First-principles data

Co2Al9(101) on a Cu2MgSiSe4(110) substrate was studied in r²SCAN+rVV10, where its shortest distance across the interface equals 2.41 angstrom. Within r2SCAN meta-GGA, Ni5Sb in Cmme is found to have an average Bader volume per Ni atom of 11.1 Å³ and an average Bader volume per Sb atom of 16.0 Å³. VMn3Ag3Se8 in R-3m, No. 166 was studied in DFT-LDA (remark: doubtful: it includes the strain energy of another functional's geometry), where its formation energy equals -0.20 eV per atom. Al4Zn2Zr3 in C2/m, No. 12 was studied in r2SCAN meta-GGA, where its wavelength at the reflectance minimum equals 440 nm and its reflectivity at the dip equals 44 %. Within r²SCAN+rVV10, RaCs6I8 in R-3, No. 148 is found to have a formation energy of -1.80 eV per atom. Within r²SCAN with HSE06 band edges, an antimony dopant on a gallium site in GaAs is found to have a double donor level (2+/+) above Ev of 0.62 eV, a double donor level (2+/+) below Ec of 0.73 eV, a donor level (+/0) above Ev of 1.04 eV and a donor level (+/0) below Ec of 0.31 eV. GaBr3 in P2_1/c, No. 14 was studied in MS2, where its formation energy equals -0.82 eV per atom. Experiment gives GaBr3 (phase not stated) a formation enthalpy of -92.4 kcal/mol, or -1 eV/atom (298 K). Within r²SCAN+rVV10 with HSE06 band edges, P63/mmc Zr(10-11) on Pnma SnSe(100) (remark: this method failed a lab check: a barrier's change between two metals on one substrate) is found to have a Schottky barrier Φn of 0.28 eV and a Schottky barrier Φp of 0.70 eV.